Simulation summary

[r2SCAN] cubic Li₂AuSn [F4̄3m, no. 216]: formation enthalpy = -0.5 eV per atom
[r²SCAN+rVV10] monoclinic La₂PdS₃ [C2/c, no. 15]: formation enthalpy = -2.0 eV per atom